Computed values

* monoclinic CaLa₅Sb₆ (calcium lanthanum antimonide) (space group C2/m): r²SCAN+rVV10 energy above hull (E_hull) 41 meV atom⁻¹, E_coh per atom 4.75 eV per atom, N(EF) 0.41 per eV per atom, unrenormalised electronic heat capacity coefficient 11.8 mJ/(mol K²), ρ 5.87 g/cm³, DFT+SOC formation energy -1.418 eV per atom
* cubic Zr-V-W compound ZrV₄W (space group F4̄3m): r²SCAN energy above hull (E_hull) 60 meV atom⁻¹, E_coh per atom 5.37 eV per atom, N(EF) 1.55 per eV per atom, unrenormalised electronic heat capacity coefficient 21.96 mJ/(mol K²), ρ 8.73 g/cm³, DFT+SOC formation energy 0.022 eV per atom